Simulation summary

compound; space group; method; result
rhombohedral LaTa2Ni9; R-3m; r2SCAN; "unit cell volume (hexagonal axes, Z = 3) 472.7 Å³; volume per atom 13.13 Å³"
tetragonal AuInSe2; P-4m2; LDA; volume of the conventional unit cell (Z = 1) 108.5 Å³
tetragonal NbSnAs; P4/nmm; vdW-DF3-opt1; "unit cell volume 118.4 Å³; number of atoms in the cell 6"
tetragonal ordered Cs3Au2Br0.5Cl0.5; I4/mmm; PBEsol+D3(BJ); "volume of the conventional unit cell 800.5 Å³; number of atoms in the cell 24"
monoclinic Ba3HfO5; P2_1/m; r2SCAN; "conventional cell volume 326.5 Å³; number of atoms in the cell 18; volume per atom 18.14 Å³"
monoclinic LiCu5Pt6O12; P2/m; r2SCAN; "unit cell volume 280.8 Å³; number of formula units Z 1; volume per atom 11.70 Å³"
rhombohedral HgInBiSe; R3m; r2SCAN; "cell volume (hexagonal axes, Z = 3) 413.2 Å³; volume per atom 34.44 Å³"
tetragonal ordered Mg0.5Zn0.5S; P-4m2; r2SCAN+rVV10; volume of the conventional unit cell (4 atoms) 83.44 Å³
monoclinic Ca2Cu2Ga; C2/m; HSE06; "volume of the conventional unit cell (10 atoms) 213.3 Å³; volume per atom 21.33 Å³"
cubic antiperovskite Ca3PN; -; r2SCAN; "volume of the conventional unit cell 103.8 Å³; number of atoms in the cell 5"
tetragonal Pb2ZrRuO6; P4/mmm; PBE; "volume of the unit cell 137.0 Å³; number of formula units Z 1"
tetragonal NbPt2Al5; I4/mmm; SCAN+rVV10; "cell volume V 240.1 Å³; number of formula units Z 2"
tetragonal MnCo3; P4/mmm; PET-OMat-S (machine-learned potential); "cell volume V 45.67 Å³; number of atoms in the cell 4"
zinc-blende PbTe; F-43m; AFQMC; "unit cell volume 377.1 Å³; number of atoms in the cell 8"
cubic Rb2GeTeO6; Fm-3m; r2SCAN; cell volume V (Z = 4) 486.8 Å³
tetragonal MnFeHfSn2; I-4m2; r2SCAN; "volume of the unit cell (10 atoms) 191.6 Å³; volume per atom 19.16 Å³"